Computed values

AlHfZr2 [P4/mmm]; r²SCAN; density of states at the Fermi level with spin-orbit coupling 0.76 per eV per atom; spin-orbit-corrected cohesive energy E_coh 5.48 eV atom⁻¹